Simulation summary

Q: What does rVV10 give for inverse spinel magnesium thioindate (Imma)?
A: The cell volume V (28 atoms) is 643.4 Å³.

Task: estimate the PBE result for Zn3B2Ge3C2 (P-6m2).
Answer: cell volume (10 atoms) 132.7 Å³

Task: estimate the MACE-MPA-0 (machine-learned potential) result for Cu2InAl3 (Fmm2).
Answer: cell volume V 387.8 Å³ and number of formula units Z 4

Task: estimate the r2SCAN result for Ag3CdFe3F14 (R-3m).
Answer: unit cell volume (hexagonal axes) 924.8 Å³ and number of atoms in the cell 63

Task: estimate the MACE-MPA-0 (machine-learned potential) result for RbLuO2 (P63/mmc).
Answer: unit cell volume 132.4 Å³, number of atoms in the cell 8 and volume per atom 16.55 Å³

Q: What does PBEsol give for hcp Hf (P63/mmc)?
A: The volume of the conventional unit cell (2 atoms) is 43.06 Å³ and the volume per atom is 21.53 Å³.

Task: estimate the PET-MAD-S 1.6+D3(BJ) (machine-learned potential) result for SrLiTeF (P4/nmm).
Answer: unit cell volume 172.7 Å³ and number of atoms in the cell 8

Task: estimate the r2SCAN result for ZnPo (F-43m).
Answer: unit-cell volume 253.2 Å³, number of atoms in the cell 8 and volume per atom 31.65 Å³

Task: estimate the PBEsol result for ScAlN2 (P-4m2).
Answer: cell volume 49.13 Å³ and number of formula units Z 1

Task: estimate the PBEsol result for SrCaCl4 (Cmmm).
Answer: unit-cell volume 361.6 Å³ and number of atoms in the cell 12

Task: estimate the HSE06 result for KNaPH (P3m1).
Answer: volume of the unit cell 92.98 Å³ and number of formula units Z 1

Task: estimate the PET-OMat-S (machine-learned potential) result for fcc platinum.
Answer: conventional cell volume (4 atoms) 62.50 Å³ and volume per atom 15.63 Å³

Task: estimate the r2SCAN result for CuPN2 (I-42d).
Answer: conventional cell volume 153.1 Å³ and number of formula units Z 4

Task: estimate the PBEsol result for Zn8S5Se2Te (P3m1).
Answer: unit cell volume 336.4 Å³, number of formula units Z 1 and volume per atom 21.03 Å³

Task: estimate the PET-MAD-S 1.6 (machine-learned potential) result for AuAgInSn3 (Pmm2).
Answer: conventional cell volume 151.0 Å³ and number of formula units Z 1

Task: estimate the r2SCAN result for Mg4Ta6GeC8 (P2/m).
Answer: conventional cell volume 251.4 Å³ and number of atoms in the cell 19

Q: What does r2SCAN give for hexagonal potassium lanthanum tetrafluoride (P-6)?
A: The volume of the conventional unit cell is 278.3 Å³, the number of formula units Z is 3 and the volume per atom is 15.46 Å³.

Q: What does PBEsol give for MoWN2 (P-6m2)?
A: The unit cell volume is 40.12 Å³ and the number of atoms in the cell is 4.

Task: estimate the MACE-MPA-0 (machine-learned potential) result for copper cadmium tin sulphide (C2).
Answer: unit cell volume (Z = 2) 349.2 Å³

Q: What does SevenNet-l3i5 (machine-learned potential) give for AgCuGeS3 (Cm)?
A: The unit cell volume is 249.1 Å³ and the number of atoms in the cell is 12.

Task: estimate the r2SCAN result for GaAuTe2 (R-3m).
Answer: cell volume V (hexagonal axes) 292.0 Å³ and number of atoms in the cell 12

Q: What does HSE06 give for Sr4Al5Sn (Amm2)?
A: The unit cell volume is 615.5 Å³ and the number of atoms in the cell is 20.

Q: What does r2SCAN give for NiCr7N8 (P4/mmm)?
A: The volume of the conventional unit cell (Z = 1) is 141.3 Å³.

Q: What does r2SCAN give for Ir2Ru (Immm)?
A: The volume of the conventional unit cell (6 atoms) is 84.24 Å³ and the volume per atom is 14.04 Å³.